First-principles data

Compound  Space group  System  Functional  Result
cubic CdSe(110)/AlP(110) junction  -  -  r²SCAN+rVV10  work of separation 0.693 J/m²; shortest distance across 2.28 Å; interface dipole 0.00337 eV
BaGa2GeSe6  C2/c, #15  -  r²SCAN+rVV10 shifted to the HSE06 gap  refractive index at long wavelengths 2.45; electronic permittivity 5.99; refractive index at 589 nm 2.66; birefringence at long wavelengths 0.151; birefringence at 589 nm 0.182; onset of direct absorption at 1 per μm 2.47 eV
TaNbMoRh  F-43m, #216  neutral Rh vacancy, calculated in a cell of 32 atoms  r²SCAN  density of states within about 0.4 eV of the Fermi level 0.795 states/eV per atom
ZrTa3C4  I4/mmm, #139  -  r²SCAN  theoretical band gap 0.00 eV